DFT results

Calculations on La$_{2}$ZnSi (space group Imm2, no. 44) with r2SCAN yield an unscreened plasma energy of the conduction electrons of 3.41 eV, a minimum unscreened plasma energy over polarizations of 3.19 eV, a lowest plasmon excitation energy of 12.65 eV, a quasi-static Q$_{LSPR}$ (−ε$_{1}$/ε$_{2}$) at 633 nm of 0.10, a solar-weighted absorptance of an optically thick sample of 41 % and a luminous transmittance of a 10 nm thick film of 20 %.
With r2SCAN, we obtain for WCr (space group Imma, no. 74) an unscreened plasma energy of the conduction electrons of 4.45 eV, a minimum unscreened plasma energy over polarizations of 3.97 eV, a lowest plasmon excitation energy of 11.04 eV, a solar-weighted absorptance of an optically thick sample of 38 %, a luminous transmittance of a 10 nm thick film of 13 % and a width of the hyperbolic frequency range of 0.00 eV.
With r2SCAN, we obtain for LaRu2PdGa4 (space group R-3m) an unscreened plasma energy of the conduction electrons of 4.22 eV, a minimum unscreened plasma energy over polarizations of 2.42 eV, a lowest plasmon excitation energy of 14.72 eV, a quasi-static Q$_{LSPR}$ (−ε$_{1}$/ε$_{2}$) at 633 nm of 0.11, a solar-weighted absorptance of an optically thick sample of 43 % and a luminous transmittance of a 10 nm thick film of 31 %.
With r2SCAN, we obtain for Sc$_{3}$MgAu$_{4}$ (space group R$\bar{3}$m, no. 166) an unscreened plasma energy of the conduction electrons of 4.80 eV, a minimum unscreened plasma energy over polarizations of 4.31 eV, a lowest plasmon excitation energy of 11.91 eV, a quasi-static Q$_{LSPR}$ (−ε$_{1}$/ε$_{2}$) at 633 nm of 0.87, a solar-weighted absorptance of an optically thick sample of 35 % and a luminous transmittance of a 10 nm thick film of 52 %.